At the PBEsol level, Ag3Te2 (P-3m1) shows a lowest optical phonon at the zone centre (negative if imaginary) of 69.03 cm⁻¹, a resistivity from phonons at 300 K (in the basal plane) of 25.84 μΩ cm, a resistivity from phonons at 300 K (along c) of 41.79 μΩ cm, an electron-phonon coupling constant λ of 0.372 and an electrons' mean free path at 300 K of 7.654 nm.
According to r2SCAN, Y$_{2}$Ni$_{4}$CuP$_{3}$ (P$\bar{4}$m2) has an electrons per atom (filled shells, P 3p) of 3.9 and a band centre from the Fermi level (filled shells, P 3p) of -4.72 eV.
According to HSE06, CrGaSe$_{3}$ (P2$_{1}$/m) (ferromagnetic order) has a calculated band gap of 1.40 eV.
According to a learned potential, on a structure that the potential relaxed and DFT didn't, Sc$_{3}$Ge (R$\bar{3}$c) has a volume by a learned potential, on a structure that it relaxed and DFT didn't of 24.95 Å³ per atom, a formation energy by a learned potential, on a structure that it relaxed and DFT didn't of -0.158 eV per atom and an energy above rivals by a learned potential, on a structure that it relaxed and DFT didn't of 434 meV per atom.
At the r2SCAN+rVV10 level, PdO$_{2}$ (R$\bar{3}$m) shows an energy above hull of 34 meV/atom, a cohesive energy of 3.85 eV/atom and a density of 6.72 g/cm³. Measurements on PdO2 (rutile, P42/mnm) find a density of 7.44 g/cm³ (powder, pycnometric).
At the r2SCAN level, Mg$_{3}$In$_{12}$Sn (P4/mmm) shows a width of hyperbolic range of 0.00 eV and a mean interband ε2 from 800 to 2500 nm of 99.
According to r2SCAN, TiV$_{2}$Pt (Ama2) has a plasma frequency of 2.42 eV, a rms Fermi velocity of 2.31 ×10⁵ m/s, a resistivity times mean free path of 21.1 ×10⁻¹⁶ Ω m², a lowest plasma frequency of 2.14 eV, a highest plasma frequency of 2.78 eV and a resistivity times mean free path along best axis of 17.1 ×10⁻¹⁶ Ω m².
According to r2SCAN, Nowotny–Juza LiCdAs has a band gap's slope at 300 K (by vibrations at a fixed lattice) of -0.05 meV/K, a band gap's zero point shift (by vibrations at a fixed lattice) of -27 meV and a band gap's shift at 300 K (by vibrations at a fixed lattice) of -34 meV.